Calculated properties

La2Fe3Co (space group R-3m)
functional: r2SCAN
formation energy per atom: 0.2 eV atom⁻¹

MnIn2SeS3 (space group P1)
functional: r²SCAN+rVV10
avg. on-site spring constant k of Mn: 110 N/m
avg. on-site spring constant k of In: 157 N/m
avg. on-site spring constant k of Se: 122 N/m
avg. on-site spring constant k of S: 127 N/m

Bi<sub>2</sub>CdO<sub>2</sub>Se<sub>2</sub> (space group P4<sub>2</sub>/nmc)
functional: Boltzmann equation in r²SCAN+rVV10
coherence fraction κ<sub>C</sub>/(κ<sub>P</sub> + κ<sub>C</sub>) at room temperature from r2SCAN BTE calculations: 10.99 %
ratio of κ<sub>L</sub> in the most conductive direction to that in the least conductive at room temperature (Boltzmann transport, r²SCAN): 3.36
smallest principal value of the lattice thermal conductivity tensor at room temperature from the Boltzmann transport equation with r²SCAN: 0.70 W/(m K)
⟨Γ/ω⟩ (phonon BTE, r2SCAN, 300 K): 4.39 %
lattice thermal conductivity (κ<sub>xx</sub> + κ<sub>yy</sub> + κ<sub>zz</sub>)/3 at room temperature (r2SCAN, BTE): 1.80 W/(m K)

cadmium(II) selenide (space group P4<sub>2</sub>/mnm)
functional: r2SCAN
remark: without LO-TO splitting
top zone-centre optical mode: 192 1/cm

P63/mmc Ti2AlN(0001) on R-3m Ba3V2O8(0001)
functional: r²SCAN+rVV10
remark: this method failed a lab check: work of separation
ideal work of separation (W<sub>sep</sub>): 1.30 J/m2

Zn5Se2Te3 (space group I-4m2)
functional: PBEsol
remark: doubtful
⟨ε<sub>∞</sub>⟩: 8.585
mean κ<sub>lat</sub> (T = 300 K): 10.79 W/(m K)
basal-plane (⊥ c) lattice thermal conductivity at room temperature: 11.93 W/(m K)
lattice thermal conductivity (κ<sub>xx</sub> + κ<sub>yy</sub> + κ<sub>zz</sub>)/3 at room temperature with one isotope per element: 11.15 W/(m K)
long-wavelength refractive index n<sub>∞</sub> averaged over polarisation directions: 2.930

V<sub>2</sub>WO<sub>8</sub> (space group P-3m1)
functional: a fit to the RPA's screening (on r²SCAN's bands)
screening parameter μ: 1.27 Å⁻¹

Ti<sub>4</sub>CrFe<sub>3</sub> (space group P4/mmm)
functional: r2SCAN
plasma energy ħω_p: 3.33 eV
rms electron group velocity at E<sub>F</sub>: 3.23 ×10⁵ m/s
product of resistivity and mean free path: 17.0 ×10⁻¹⁶ Ω m²
smallest principal plasma frequency: 2.28 eV
maximum plasma frequency: 3.74 eV
ρλ product along the best axis: 13.1 ×10⁻¹⁶ Ω m²

Ba<sub>2</sub>Au<sub>4</sub>InSn<sub>3</sub> (space group P-4m2)
functional: r2SCAN
DOS(E<sub>F</sub>) (with SOC): 0.44 per eV per atom

fcc elemental iron, -1.5% [110] uniaxial strain, lateral dimensions fixed
functional: LDA (VWN)
net magnetic moment μ: 2.4 μ_B/atom
experimental value: Fe (fcc, Fm-3m): saturation moment per atom 2.5 μB (film, metastable fcc, epitaxial, high-spin, lattice constant 3.65 A)

Sr<sub>2</sub>TaZrO<sub>6</sub> (space group R-3)
functional: PBEsol
DOS within ~0.2 eV of E<sub>F</sub>: 0.209 states/eV per atom

Sr<sub>4</sub>As<sub>2</sub>HBr (space group R-3m)
functional: optB88-vdW
C13: 18.23 GPa
C33: 25.55 GPa
C44: 20.82 GPa
Poisson's ratio from the Hill-averaged bulk and shear moduli: 0.251
longitudinal sound velocity v<sub>l</sub> (polycrystalline): 3.458 km/s
transverse acoustic velocity v<sub>T</sub> in polycrystalline form: 1.993 km/s

RbHgTlTe (space group F-43m)
functional: r²SCAN + spin-orbit coupling
valence-band spin splitting: 320 meV
SOC-induced conduction-band spin splitting: 460 meV

wolframite-type scandium orthotantalate, -0.75% equibiaxial strain in (010)
functional: HSE06
lowest q = 0 optical phonon frequency ν<sub>opt</sub> (minus sign if imaginary): 119.1 1/cm

Th<sub>4</sub>NpS<sub>10</sub> (space group I4/m)
functional: r²SCAN shifted to the HSE06 gap
real part of the refractive index at 589 nm with the electric field perpendicular to c: 2.82
index of refraction along c at a wavelength of 589 nm: 2.81

PSF3 (space group P21/c)
functional: r²SCAN+rVV10
principal component of the electric field gradient at the phosphorus site: -7.99 ×10²¹ V/m²
η<sub>Q</sub>(P): 0.02
principal component of the electric field gradient at the sulfur site: 18.1 ×10²¹ V/m²
η<sub>Q</sub>(S): 0.03
S NQCC (absolute value): 30.4 MHz
position of the highest-frequency peak in the sulfur NQR spectrum: 15.2 MHz